Simulation summary

Formula  Space group  System  Theory  Remark  Result
grossite CaAl4O7  -  native oxygen interstitial  r2SCAN with HSE06 band edges  further charges may be stable  ZPL (e⁻ capture at q = -1) 2.92 eV; relaxation energy E_rel (electron capture, initial charge -1) 2.62 eV; mean phonon energy Eph for capture of an electron by the -1 charge state 64 meV; classical barrier for nonradiative electron capture in the -1 charge state 0.01 eV
cubic Sr4P2Se  Fd-3m  temperature: 300 K  r2SCAN+rVV10  -  frequency at which the normalised accumulated lattice thermal conductivity reaches 50% 36 1/cm; frequency at which the normalised accumulated lattice thermal conductivity reaches 90% 103 1/cm
film of CuAu3 (100) on HgI2 (001)  -  -  r2SCAN+rVV10  this method failed a lab check: work of separation  separation work 0.776 J/m2
orthorhombic intermetallic MnFe5Co6  Immm  -  DFT-r2SCAN  -  shear modulus of elasticity 124 GPa; modulus of elasticity 308 GPa; lateral contraction ratio ν 0.24; calculated density 8.27 g/cc; bulk modulus 200 GPa; AU 0.34
Tl3Cr2PuSe6  C2/m  -  r2SCAN+rVV10  -  saturation magnetic polarisation Js 0.43 T; spin polarisation P(EF) 100 %
tetragonal magnesium molybdenum silicide MgMo2Si2  P4/mbm  -  DFT-r2SCAN  -  principal component of the electric field gradient at the magnesium site -0.44 ×10²¹ V/m²; asymmetry parameter η of the Mg EFG tensor 0.00; absolute value of eQV_zz/h at the magnesium nucleus 2.13 MHz; highest-frequency Mg NQR line 0.638 MHz; principal component of the electric field gradient at the molybdenum site -4.52 ×10²¹ V/m²; asymmetry parameter η of the Mo EFG tensor 0.77
rhombohedral intermetallic Sc3TiRu4  R-3m  -  DFT-r2SCAN  -  principal component of the electric field gradient at the titanium site -0.17 ×10²¹ V/m²; asymmetry parameter η of the Ti EFG tensor 0.00; absolute value of eQV_zz/h at the titanium nucleus 1.01 MHz; highest-frequency Ti NQR line 0.217 MHz
monoclinic C16H14CdN4O2Se2  P21/c  -  r2SCAN+rVV10  -  energy above the ground-state hull 259 meV atom⁻¹; cohesive energy per atom 4.89 eV/atom; calculated density 2.08 g/cc